According to DFT (r2SCAN), ZnNi(CN)2 [C2/c] has a magnetic moment of 0.00 μB/formula unit.
At the DFT (r2SCAN) level, Rb2Rh(IO3)6 [R-3] shows a magnetic moment of 0.00 μB/formula unit.
According to DFT (r2SCAN), Ga2SeS [R3m] has a magnetic moment of 0.00 μB/formula unit.
At the r2SCAN+rVV10 level, GaCdCuS3 [Cm] shows a magnetic moment of 0.00 μB/formula unit.
According to r2SCAN+rVV10, AgAlSiTe4 [I-4] has a magnetic moment of 0.00 μB/formula unit.
At the DFT-PBE level, GaPd2Dy [Pnma] (remark: 4f moments left out) shows a magnetic moment of 0.00 μB/formula unit.
At the DFT-PBEsol level, Hf15Ge16 [Cm] shows a magnetic moment of 0.00 μB/formula unit.
At the DFT (r2SCAN) level, RuCu5O4 [P4/mmm] (remark: the magnetic order is undecided) shows a magnetic moment of 0.00 μB/formula unit.